Calculated properties

DFT (r2SCAN) run on Fe3Co2Ir3 in P4/mmm finished: unit cell volume = 100.7 Å³, number of formula units Z = 1, volume per atom = 12.59 Å³
DFT (r2SCAN) run on BaSrCa2Sn2 in Pmn21 finished: unit cell volume (12 atoms) = 439.2 Å³
MACE-MPA-0 (machine-learned potential) run on Ga2Se2Te in I41md finished: unit cell volume (20 atoms) = 600.5 Å³
DFT (PBEsol) run on CeAu2Si2 in I4/mmm finished: volume of the conventional unit cell (Z = 2) = 184.2 Å³, volume per atom = 18.42 Å³
hybrid DFT (HSE06) run on Mg3Au2In in P4/mmm finished: volume of the conventional unit cell (Z = 1) = 116.1 Å³
hybrid DFT (HSE06) run on Ra2MgH2S2 in I4/mmm finished: volume of the unit cell (Z = 2) = 324.9 Å³
DFT (r2SCAN) run on CdHg2Te2Se in Cmc21 finished: cell volume V (24 atoms) = 798.1 Å³
WC run on LaMoN3 in Pmc2_1 (remark: doubtful: it relaxed to a cell whose proportions differ from the given one's by over 8%) finished: unit cell volume = 129.2 Å³, number of atoms in the cell = 10, volume per atom = 12.92 Å³
RPBE run on triiron silicide in Fm-3m finished: conventional cell volume = 180.2 Å³, number of atoms in the cell = 16
r2SCAN+rVV10 run on C8H10CuN4O6 in P-1 finished: cell volume (58 atoms) = 527.8 Å³, volume per atom = 9.100 Å³
HSEsol run on Ta4Cu2Ni in Cmmm finished: volume of the unit cell = 205.5 Å³, number of formula units Z = 2, volume per atom = 14.68 Å³
hybrid DFT (HSE06) run on ScSbSe3 in Pnma finished: volume of the unit cell (20 atoms) = 544.8 Å³, volume per atom = 27.24 Å³
r2SCAN+rVV10 run on Tl2ZrCl6 in P21/c finished: volume of the unit cell (Z = 2) = 492.7 Å³
r2SCAN+rVV10 run on CsOsH2Br8 in P-1 finished: cell volume = 336.6 Å³, number of atoms in the cell = 12, volume per atom = 28.05 Å³
HISS run on Pt2CuAl in P4/mmm finished: cell volume V = 54.63 Å³, number of formula units Z = 1, volume per atom = 13.66 Å³
DFT (PBEsol) run on Ba2CaN2 in I4/mmm finished: cell volume = 249.9 Å³, number of atoms in the cell = 10
PET-MAD-S 1.6 (machine-learned potential) run on Ba6MgPbO2 in Fm-3m finished: volume of the unit cell (40 atoms) = 1340 Å³, volume per atom = 33.51 Å³
r2SCAN+rVV10 run on Hg2TiTe4 in I-4 finished: volume of the unit cell (Z = 2) = 466.6 Å³
DFT (PBE) run on 2H-Si0.5Ge0.5 finished: unit-cell volume = 88.39 Å³, number of atoms in the cell = 4
GFN1-xTB (tight binding) run on HfTi3O8 in Cm finished: unit cell volume = 270.4 Å³, number of formula units Z = 2
DFT (r2SCAN) run on PtGeSb in P213 finished: unit-cell volume (Z = 4) = 248.0 Å³, volume per atom = 20.67 Å³
Stillinger-Weber (force field) run on CdZn4Te5 in R3m finished: cell volume V (hexagonal axes) = 882.9 Å³, number of formula units Z = 3
revPBE run on Cd4MnSe5 in R3m finished: volume of the conventional unit cell (hexagonal axes, 30 atoms) = 901.1 Å³
rev-vdW-DF2 run on HfV4Si3 in I4/mcm finished: volume of the unit cell = 449.4 Å³, number of atoms in the cell = 32